DFT results

compound	space group	system	method	remark	calculated band gap [eV]
PbZnS2	Pmn21	-	PBEsol	-	1.13
eldfellite-type NaVS2O8	-	-	HSE06	-	3.21
monoclinic Pd2MnTe3	C2/m	-	HSE06	-	0.00
trigonal NiCoFe	P3m1	at the lattice parameters of RuCoNi	HSE06	doubtful: the cell isn't fully relaxed	0.00
cubic Co3Fe	Pm-3m	-	r2SCAN	-	0.00
C4H2OS4	P21/c	-	HSE06	-	3.34
BaIrSiO6	P312	-	HSE06	doubtful	0.96
tetragonal In3AgP2Se2	P-4m2	-	HSE06	-	0.94